When NbPtS3Te (space group Pm) is calculated with HSE06+D3(BJ), the unit-cell volume is 114.0 Å³ and the number of formula units Z is 1.